DFT results

With HSE06, we obtain for YRb2H5 (#107) a volume of the conventional unit cell of 538.5 Å³ and a number of formula units Z of 2.
Calculations on Ga2Sc6N (#225) with r2SCAN yield a volume of the unit cell of 675.6 Å³ and a number of formula units Z of 4.
Calculations on Er2CaS3 (#164) with PET-OMat-S (machine-learned potential) yield a unit cell volume of 127.2 Å³ and a number of atoms in the cell of 6.
With HISS, we obtain for CdLiCs2F6 (#139) (remark: doubtful: it relaxed to a cell whose proportions differ from the given one's by over 8%) a volume of the conventional unit cell of 344.3 Å³ and a number of atoms in the cell of 20.
With r2SCAN, we obtain for GdSb2O4I (#123) a cell volume V of 141.1 Å³, a number of formula units Z of 1 and a volume per atom of 17.64 Å³.
Calculations on InLi2Na3O4 (#5) with PBEsol yield a unit cell volume of 281.9 Å³, a number of atoms in the cell of 20 and a volume per atom of 14.09 Å³.
Calculations on PdHfGeSi (#31) with PET-MAD-S 1.6 (machine-learned potential) yield a conventional cell volume (Z = 2) of 138.6 Å³.
Calculations on β-silicon nitride with r2SCAN yield a unit cell volume (14 atoms) of 145.6 Å³.
With r2SCAN, we obtain for InVHfC (#186) a volume of the conventional unit cell (Z = 2) of 124.1 Å³ and a volume per atom of 15.51 Å³.
Calculations on PdAg3Br2Cl6 (#12) with r2SCAN yield a cell volume of 574.6 Å³, a number of atoms in the cell of 24 and a volume per atom of 23.94 Å³.
With PBEsol, we obtain for Al4PAs3 (#160) a volume of the conventional unit cell (hexagonal axes) of 534.9 Å³, a number of formula units Z of 3 and a volume per atom of 22.29 Å³.
With r2SCAN, we obtain for GdB2O4F (#14) a unit cell volume (Z = 4) of 310.7 Å³.
Calculations on Ti2ZrSnO8 (#89) with PBEsol yield a cell volume V (12 atoms) of 125.1 Å³ and a volume per atom of 10.42 Å³.
Calculations on Ga2Na2O3 (#12) with r2SCAN yield a cell volume of 367.6 Å³ and a number of formula units Z of 4.
Calculations on zinc iodate (Zn(IO3)2) (#4) with PBE0 yield a unit cell volume of 275.9 Å³ and a number of formula units Z of 2.
With PET-OMat-S (machine-learned potential), we obtain for SnSi5 (#44) a unit cell volume (Z = 2) of 270.6 Å³.
Calculations on HgLa3O (#221) with r2SCAN yield a conventional cell volume of 128.9 Å³, a number of formula units Z of 1 and a volume per atom of 25.79 Å³.
With r2SCAN+U, we obtain for VMnNaO4 (#43) a conventional cell volume (56 atoms) of 708.4 Å³.
Calculations on K3SeO4F (#140) with LDA yield a cell volume V (36 atoms) of 561.0 Å³.
With SCAN, we obtain for rock-salt germanium selenide a cell volume of 177.5 Å³, a number of formula units Z of 4 and a volume per atom of 22.19 Å³.
With MACE-MPA-0 (machine-learned potential), we obtain for TiWMo4Cr2C8 (Fmm2) a unit cell volume of 632.9 Å³ and a number of formula units Z of 4.
Calculations on Co2EuC2 (#140) with PBE+U yield a unit cell volume of 312.0 Å³ and a number of atoms in the cell of 20.
Calculations on GaBa2SbO6 (#123) with SevenNet-l3i5 (machine-learned potential) yield a conventional cell volume (10 atoms) of 138.6 Å³.
With HSE06, we obtain for Cd6BeTe7 (#146) a cell volume (hexagonal axes) of 1388 Å³ and a number of formula units Z of 3.
Calculations on Ga2Mn2S5 (#164) with optB88-vdW (remark: not the ground state) yield a unit cell volume (Z = 1) of 182.3 Å³.
With MACE-MPA-0 (machine-learned potential), we obtain for Zn2AgAuMg2 (#187) a volume of the conventional unit cell of 105.8 Å³ and a number of formula units Z of 1.
Calculations on AlCuPt (#74) with r2SCAN yield a unit cell volume (Z = 4) of 160.7 Å³.
Calculations on ordered Ga0.625Al0.375Te (#156) with PET-MAD-S 1.6+D3(BJ) (machine-learned potential) yield a conventional cell volume of 488.3 Å³ and a number of atoms in the cell of 16.
With PBE+D3(BJ), we obtain for Ga2TeSe (#187) a volume of the unit cell of 217.8 Å³, a number of formula units Z of 2 and a volume per atom of 27.23 Å³.
Calculations on Na2CN2 (C2/m) with r2SCAN yield a unit cell volume of 127.8 Å³ and a number of atoms in the cell of 10.
With r2SCAN, we obtain for SrAlF5 (Pnma) a cell volume V of 408.0 Å³, a number of atoms in the cell of 28 and a volume per atom of 14.57 Å³.
Calculations on RhTi2 (#12) with HISS yield a volume of the conventional unit cell (12 atoms) of 184.7 Å³.